Simulation summary

YPd4Au7 in No. 2 by r2SCAN meta-GGA → E_form -0.34 eV atom⁻¹
AcInIO6 in No. 149 by r2SCAN meta-GGA → E_form -1.67 eV atom⁻¹
LiMnP2O7 in No. 5 by r2SCAN+U → E_form -2.44 eV atom⁻¹
Mg3CuGa3Ge2 in P-62m by r2SCAN+SOC → E_form -0.14 eV atom⁻¹